| Compound | Space group | System | measured | Method | Remark | Result |
|---|---|---|---|---|---|---|
| LiTlCaO3 | C2/m | - | - | r²SCAN | - | electronic part of the relative permittivity (εel) 4.49; lowest optic-mode frequency ω_opt,min 35 cm-1; maximum zone-center phonon frequency with LO-TO splitting 546 cm-1; in-phase vibration frequency of Li and its periodic replicas 256 cm-1 |
| uranium scandium carbide USc2C3 | Immm | - | - | r2SCAN, from the Fermi surface | - | mean plasma energy ħω_p 0.69 eV |
| molybdenum nitride Mo5N6 | P63/mcm | - | - | r²SCAN | - | magnetization M 0.00 μ_B/atom |
| sodium strontium osmium oxide NaSr2OsO6 | P21/c | - | - | r²SCAN | - | magnetization M 0.10 μ_B/atom |
| La3Al | P63/mmc | - | - | r²SCAN | the magnetic order is undecided | magnetization M 0.22 μ_B/atom |
| As3P | R-3m | Bi substituting for P, 1 in 8 | - | GGA-PBEsol | - | lattice constant a 7.495 Å; lattice constant c 10.12 Å; average distance from the dopant site to its 3 nearest neighbors 2.753 Å; relative change in mean atomic volume 2.888 % |
| CSnTi2 MAX phase | P63/mmc | -1% strain applied along the [0001] axis | - | GGA-PBEsol | - | volume per atom 14.5 Å3/atom |
| B2 ClRb | - | - | ClRb (NaCl structure, Fm-3m): transverse speed of sound 1.657 km/s (polycrystal, derived from elastic constants and density, VRH average); ClRb (NaCl type, Fm-3m): Debye temperature 168 K (calorimetric); ClRb (cubic, Fm-3m): Poisson's ratio 0.29 (polycrystal, 293 K); ClRb (rock salt, Fm-3m): longitudinal speed of sound 3.07 km/s (298 K, Hill average from single-crystal stiffnesses, ultrasonic pulse) | GGA-PBE | - | ν_VRH 0.283; longitudinal wave speed cL in a polycrystal 2.977 km s⁻¹; transverse sound velocity vt of the polycrystalline aggregate 1.637 km s⁻¹; Debye temperature from elastic wave velocities 171.1 K |
| zinc manganese gallium nitride Zn2MnGa2N5 | P1 | - | - | HSE | - | theoretical lowest direct bandgap 2.21 eV |
| Cr3AsS7 | R3 | - | - | r²SCAN | - | crystallographic density Dx 3.82 g/cm^3; crystal binding energy relative to isolated atoms 3.71 eV atom⁻¹ |
| barium magnesium bismuth arsenide Ba2Mg4Bi3As | Cm | - | - | GGA-PBEsol | - | average bond length from Bi to its 4 closest atoms 2.936 Å; average bond length from As to its 4 closest atoms 2.772 Å |
| vanadium cobalt boride VCoB | Pnma | - | - | GGA-PBEsol | - | crystallographic density Dx 7.24 g/cm^3; electronic DOS g(EF) 0.93 per eV per atom |